DFT results

With PET-MAD-S 1.6 (machine-learned potential), we obtain for the (010) surface of MgPdGa (Pnma) (8.3 Å film) a specific surface energy of 1.22 J/m2.
Calculations on the (321) surface of Nd₃Au₃Bi₄ intermetallic (I4̄3d) with r²SCAN+rVV10 (remark: may be polar) yield a specific surface energy of 1.09 J/m2.
With r2SCAN, we obtain for the (201) surface of Fe5B2 (C2/c) a specific surface energy of 2.77 J/m2.
With r2SCAN, we obtain for the (111) surface of dimolybdenum carbide (Pbcn) a specific surface energy of 2.73 J/m2.
With r²SCAN+rVV10, we obtain for the (0001) surface of InNb3Te2I6 (P3m1) (remark: may be polar) a specific surface energy of 0.09 J/m2.
With PBEsol, we obtain for the (11-20) surface of Bi2Sb2Te3 (R-3m) (8.7 Å film) a specific surface energy of 0.42 J/m2.
Calculations on the (111) surface of Ba₃Ca₂Si₂N₆ (C2/c) with r2SCAN yield a specific surface energy of 0.98 J/m2.
Calculations on the (100) surface of Au₂AgIn₂ intermetallic (Pmmn) (9.2 Å slab) with PBEsol yield a specific surface energy of 0.79 J/m2.
With r2SCAN, we obtain for the (110) surface of Mn₂VAl intermetallic (Fm3̄m) (Mn₂VAl-terminated, with Mn₂VAl beneath) a specific surface energy of 1.94 J/m2.
Calculations on the (111) surface of Sr₂Ru₃O₈ (strontium ruthenium oxide) (C2/m) with r2SCAN yield a specific surface energy of 0.92 J/m2.
Calculations on the (211) surface of V₃B₂ (vanadium boride) (P4/mbm) with r2SCAN yield a specific surface energy of 3.69 J/m2.
With PBEsol, we obtain for the (010) surface of IrNi₅ intermetallic (Cm) (6.4 Å slab) a specific surface energy of 2.75 J/m2.